{"formula": "C10H24GaN3", "sg": "P-1", "xc": "r2SCAN+rVV10", "elastic constant (C11) [GPa]": 18.6, "elastic constant (C12) [GPa]": 6.5, "elastic constant (C13) [GPa]": 6.4, "elastic constant (C22) [GPa]": 24.6, "elastic constant (C23) [GPa]": 8.8, "elastic constant (C33) [GPa]": 15.9}